Simulation summary

r²SCAN run on SrAg6Al4Ge2O12 (C2/m, no. 12) finished: net magnetization = 0.00 μB per atom
r²SCAN run on amorphous Nb25Ni25Ti25Zr25 (remark: a learned potential made the glass) finished: Kubo-Greenwood resistivity at 300 K = 147 μΩ cm
r²SCAN run on KTi9Ta3C8O6 (P31m, no. 157) finished: net magnetization = 0.00 μB per atom
r²SCAN+U+rVV10 run on VF4 (I4/mmm, no. 139) finished: effective mass of conduction electrons within the a–b plane = 31 m_e, electron effective mass along c = 21 m_e